When triclinic C12H18BBrN3P (P-1) is calculated with r2SCAN+rVV10, the elastic shear modulus is 3.2 GPa, the Young's modulus E is 8.6 GPa, the negative ratio of transverse to axial strain is 0.34, the ρ is 1.50 g/cm³, the bulk modulus (K) is 8.2 GPa and the universal anisotropy factor AU is 3.6.
When Nd3Rh3Si (C2/m) is calculated with r2SCAN, the elastic shear modulus is 26 GPa and the Young's modulus E is 71 GPa.
When tetragonal Al2 Si1 Zn1 (P4/mmm) is calculated with r2SCAN+rVV10, the elastic shear modulus is 24 GPa and the Young's modulus E is 67 GPa.
When hexagonal Nb1 Si1 Tc1 (P-62m) is calculated with r2SCAN, the elastic shear modulus is 123 GPa and the Young's modulus E is 317 GPa.
We ran r2SCAN+rVV10 on rhombohedral Ac3 Cs4 La1 S8 (R-3m) and found that its elastic shear modulus is 21.1 GPa, its Young's modulus E is 53.7 GPa, its negative ratio of transverse to axial strain is 0.27, its ρ is 4.91 g/cm³, its bulk modulus (K) is 39.2 GPa and its universal anisotropy factor AU is 0.64.
We ran r2SCAN+rVV10 on orthorhombic Ba1 La3 Te4 (Cmmm) and found that its elastic shear modulus is 26 GPa and its Young's modulus E is 67 GPa.
We ran r2SCAN on tetragonal Al2 Co3 W1 (P4/mmm) and found that its elastic shear modulus is 129 GPa, its Young's modulus E is 313 GPa, its negative ratio of transverse to axial strain is 0.21, its ρ is 9.53 g/cm³, its bulk modulus (K) is 178 GPa and its universal anisotropy factor AU is 0.59.
We ran r2SCAN on orthorhombic Ca3 Ga1 Ge3 (Imm2) and found that its elastic shear modulus is 37.0 GPa, its Young's modulus E is 90.1 GPa, its negative ratio of transverse to axial strain is 0.22, its ρ is 4.06 g/cm³, its bulk modulus (K) is 52.4 GPa and its universal anisotropy factor AU is 0.24.
When orthorhombic ordered TiGe0.5Si1.5 (C222_1) is calculated with r2SCAN, the elastic shear modulus is 115 GPa and the Young's modulus E is 271 GPa.
We ran r2SCAN on SrMg8Ag4 (I4/mmm) and found that its elastic shear modulus is 19.8 GPa, its Young's modulus E is 52.6 GPa, its negative ratio of transverse to axial strain is 0.33, its ρ is 4.23 g/cm³, its bulk modulus (K) is 50.4 GPa and its universal anisotropy factor AU is 1.5.
When orthorhombic Co2 Ga9 Y3 (Immm) is calculated with r2SCAN, the elastic shear modulus is 69.1 GPa, the Young's modulus E is 167 GPa, the negative ratio of transverse to axial strain is 0.21, the ρ is 7.00 g/cm³, the bulk modulus (K) is 95.4 GPa and the universal anisotropy factor AU is 0.22.
When tetragonal Mn1 Ru1 Ta1 Ti1 (P4mm) is calculated with r2SCAN, the elastic shear modulus is 120 GPa, the Young's modulus E is 309 GPa, the negative ratio of transverse to axial strain is 0.28, the ρ is 11.1 g/cm³, the bulk modulus (K) is 237 GPa and the universal anisotropy factor AU is 0.49.